DFT results

[DFT (r2SCAN)] CoGe2 (space group Cmce): λep = 0.23, relative contribution of the three lowest phonon branches to λ = 14 %, superconducting critical temperature Tc = 0.00 K, anisotropic Tc = 0.00 K, electronic heat capacity coefficient renormalised by electron-phonon coupling = 2.9 mJ/(K² mol of formula units), density of states at the Fermi level for both spins = 0.34 per eV per atom